Simulation summary

Within PBEsol with the coupling to phonons, Ba₃Pt₄In₄ intermetallic (Immm) is found to have an electronic specific heat coefficient γ of 12.64 mJ/(mol K²). Hf2Nb9Tc (P4/mmm) was studied in PBEsol with the coupling to phonons, where its electronic specific heat coefficient γ equals 82.15 mJ/(mol K²).